First-principles data

Crystal; Space group; Functional; Result
Mg2Pd8As; Immm, orthorhombic; r²SCAN; unit cell volume (Z = 2) 343.9 Å³
BiSbTe3; P21/m, monoclinic; PBE+D3(BJ); unit cell volume (Z = 2) 329.6 Å³
Hf2PON; P3m1, trigonal; r²SCAN; "unit cell volume (5 atoms) 70.25 Å³; volume per atom 14.05 Å³"
Li2ZnSi; F-43m, cubic; r²SCAN; "unit cell volume 217.3 Å³; number of formula units Z 4; volume per atom 13.58 Å³"